Simulation summary

Ba2Sr2La2Cu6O13 [Fmm2, orthorhombic]; r2SCAN; distance to the next valence band of its spin: 0.07 eV
CaBeZn2S4 [P3m1, trigonal]; r2SCAN+D3(BJ); volume: 20 Å³ per atom
Bi2NiTiO6 [R3], (11-20) surface, ending in 2 O over O, from the bulk band edges; HSE06; surface ionization energy: 7.2 eV
LaSc2S3 [P-3m1, trigonal]; r2SCAN; resistivity times mean free path, ρλ (along c): 11.06 10⁻¹⁶ Ω m²
LiAlGe2As4 [I-4], light: sun, lifetime: 1, gap: HSE06, bands: semilocal; a photovoltaic cell's simulation (drift-diffusion, with HSE06's gap and AMSET on r2SCAN's bands); cell efficiency in sunlight: 12.8 %; open-circuit voltage in sunlight: 0.61 V; short-circuit current per watt in sunlight: 280 mA/W; fill factor in sunlight: 75 %
La6Zn5Ge [Cmmm, orthorhombic]; r2SCAN; volume: 26 Å³ per atom
Na5Ge3 [P63/mcm, hexagonal]; r2SCAN; width of the hyperbolic range of photon energy: 0.00 eV; chroma C*: 5; lightness L*: 70; redness a*: 5; yellowness b*: 2; least plasma energy over polarisations: 1.60 eV
BaNiTiS3 [Cmcm, orthorhombic]; r2SCAN; mean Bader basin volume (Ba): 24.3 Å³; mean Bader basin volume (Ni): 11.7 Å³; mean Bader basin volume (Ti): 9.5 Å³; mean Bader basin volume (S): 23.7 Å³
Ba5AgGa2 [I4/mcm, tetragonal]; r2SCAN; electrons outside the atoms per formula unit: 0.10
OsAsP [P2/m, monoclinic]; r2SCAN+rVV10; shear modulus: 152 GPa; Young's modulus: 365 GPa
Na2TcBr6 [P21/c, monoclinic]; r2SCAN+rVV10; mean Bader basin volume (Na): 9.9 Å³; mean Bader basin volume (Tc): 13.8 Å³; mean Bader basin volume (Br): 35.0 Å³
Sr3Ga3SbSi2O14 [P321, trigonal], Sn on the Ga site, at the defect's most favorable μ limit; r2SCAN with HSE06 band edges; formation energy with Fermi level in mid gap: -0.24 eV
TiAgAl2 [P-6m2, hexagonal]; LDA; bulk modulus: 124 GPa
Ca2Cu3Al [P63/mmc]; r2SCAN; mean Bader charge (Ca): 1.29 e; mean Bader charge (Cu): -0.93 e; mean Bader charge (Al): 0.20 e
SrMg3SiN4 [I41/a, tetragonal], N vacancy, 16f site, fractional coordinates 0.05, 0.08, 0.2; DD-RSH-CAM (remark: further charges may be stable); transition level above valence band (+3/+2): 0.96 eV; transition level below conduction band (+3/+2): 3.45 eV; transition level above valence band (+2/+1): 1.51 eV; transition level below conduction band (+2/+1): 2.90 eV; transition level above valence band (+1/0): 3.94 eV; transition level below conduction band (+1/0): 0.47 eV
Hf3Ti2S4Se6 [Cm, monoclinic]; r2SCAN+D3(BJ); formation energy: -1.6 eV per atom